Computed values

Within r²SCAN, ScHfIr2 (Cmmm) is found to have an enthalpy of formation of -1.07 eV atom⁻¹.